Simulation summary

Au3InBi in P2_1/m by r2SCAN meta-GGA => real part ε_1 of the complex permittivity for 633 nm light -16, imaginary part of the relative permittivity at 633 nm 25
La4SeS3 in Cmmm by r2SCAN+rVV10 => real part ε_1 of the complex permittivity for 633 nm light -3.1, imaginary part of the relative permittivity at 633 nm 2.0
Nb3V2Mo3 in Immm by r2SCAN meta-GGA => real part ε_1 of the complex permittivity for 633 nm light -5.8, imaginary part of the relative permittivity at 633 nm 28
Zr3Au5 in P4/mmm by r2SCAN meta-GGA => real part ε_1 of the complex permittivity for 633 nm light 6.0, imaginary part of the relative permittivity at 633 nm 19